First-principles data

CsPuSeS (R3m, #160) was studied in r2SCAN+rVV10 shifted to the HSE06 gap, where its theoretical absorption onset energy minus bandgap equals 0.61 eV, its photon energy at which the direct absorption coefficient reaches 10 μm⁻¹ equals 2.56 eV, its 589 nm absorption coefficient due to k-conserving transitions equals 0.00 per μm and its ideal solar conversion efficiency of a 0.5 micron thick PV cell without phonon-assisted absorption equals 10.8 %.